First-principles data

V5S8 [C2/m]; r2SCAN meta-GGA; heat capacity C$_{v}$ at 50 K 36 J/(mol K); heat capacity C$_{v}$ at 100 K 131 J/(mol K); heat capacity C$_{v}$ at 200 K 246 J/(mol K); heat capacity C$_{v}$ at 298 K 285 J/(mol K); heat capacity C$_{v}$ at 600 K 313 J/(mol K); heat capacity C$_{v}$ at 1000 K 320 J/(mol K)
CaCoOS [P63mc]; r2SCAN meta-GGA; heat capacity C$_{v}$ at 50 K 16.4 J/(mol K); heat capacity C$_{v}$ at 100 K 42.8 J/(mol K); heat capacity C$_{v}$ at 200 K 73.6 J/(mol K); heat capacity C$_{v}$ at 298 K 86.0 J/(mol K); heat capacity C$_{v}$ at 600 K 96.0 J/(mol K); heat capacity C$_{v}$ at 1000 K 98.4 J/(mol K)
LaNiSi [I4$_{1}$md]; r2SCAN meta-GGA; heat capacity C$_{v}$ at 50 K 24.3 J/(mol K); heat capacity C$_{v}$ at 100 K 48.6 J/(mol K); heat capacity C$_{v}$ at 200 K 65.4 J/(mol K); heat capacity C$_{v}$ at 298 K 70.2 J/(mol K); heat capacity C$_{v}$ at 600 K 73.8 J/(mol K); heat capacity C$_{v}$ at 1000 K 74.4 J/(mol K)
BaGeTeO$_{6}$ [P312]; r2SCAN meta-GGA; heat capacity C$_{v}$ at 50 K 30.6 J/(mol K); heat capacity C$_{v}$ at 100 K 67.5 J/(mol K); heat capacity C$_{v}$ at 200 K 126.9 J/(mol K); heat capacity C$_{v}$ at 298 K 164.7 J/(mol K); heat capacity C$_{v}$ at 600 K 205.2 J/(mol K); heat capacity C$_{v}$ at 1000 K 216.9 J/(mol K)